Simulation summary

According to DFT (r2SCAN), In$_4$BSb$_5$ [Imm2] has a unit cell volume (20 atoms) of 624.7 Å³ and a volume per atom of 31.23 Å³. At the DFT (r2SCAN) level, Li3Nd2LuSe4S2 [P-3m1] shows a cell volume V (Z = 1) of 277.3 Å³. According to MACE-MPA-0 (machine-learned potential), Pb4FeRuTa2O12 [I4/mmm] has a conventional cell volume of 532.8 Å³ and a number of atoms in the cell of 40. At the DFT (r2SCAN) level, TaGeP [P4/nmm] shows a volume of the conventional unit cell of 95.41 Å³ and a number of atoms in the cell of 6.